{"formula": "tetragonal Rb2LiYCl6", "sg": "I4/m", "xc": "r2SCAN+rVV10", "cell volume V [Å³]": 537.0, "number of atoms in the cell": 20, "volume per atom [Å³]": 26.85}
{"formula": "cubic MgZrRhAl", "sg": "F-43m", "xc": "PET-OMat-S (machine-learned potential)", "cell volume V [Å³]": 269.9, "number of formula units Z": 4}
{"formula": "tetragonal Fe2CoMn", "sg": "P4/mmm", "xc": "DFT (PBEsol)", "cell volume V [Å³]": 43.31, "number of formula units Z": 1}
{"formula": "rhombohedral AgNiAsCl", "sg": "R3m", "xc": "DFT (PBEsol)", "cell volume V (hexagonal axes, 12 atoms) [Å³]": 208.0}
{"formula": "orthorhombic NbWAsP", "sg": "Imm2", "xc": "r2SCAN+D3(BJ)-ATM", "cell volume V (Z = 2) [Å³]": 126.8}
{"formula": "orthorhombic RhPtPb4", "sg": "Cmme", "xc": "MACE-MPA-0 (machine-learned potential)", "cell volume V [Å³]": 568.1, "number of formula units Z": 4, "volume per atom [Å³]": 23.67}
{"formula": "rhombohedral BiScS3", "sg": "R3m", "xc": "vdW-DF-cx", "cell volume V (hexagonal axes) [Å³]": 346.8, "number of formula units Z": 3, "volume per atom [Å³]": 23.12}
{"formula": "tetragonal Ge2C", "sg": "I-4m2", "xc": "HSE06 hybrid DFT", "cell volume V (12 atoms) [Å³]": 179.9}
{"formula": "orthorhombic Al2Ga2PAs3", "sg": "Pmm2", "xc": "HSE06 hybrid DFT", "cell volume V [Å³]": 178.4, "number of formula units Z": 1, "volume per atom [Å³]": 22.30}
{"formula": "tetragonal silver indium ditelluride", "sg": "I-42d", "xc": "r2SCAN meta-GGA", "cell volume V [Å³]": 545.1, "number of formula units Z": 4, "volume per atom [Å³]": 34.07}
{"formula": "triclinic C24H14O4", "sg": "P-1", "xc": "r2SCAN+rVV10", "cell volume V (Z = 1) [Å³]": 401.9}
{"formula": "ZrPd6Bi", "sg": "P4/mmm", "xc": "r2SCAN meta-GGA", "cell volume V (Z = 1) [Å³]": 133.5}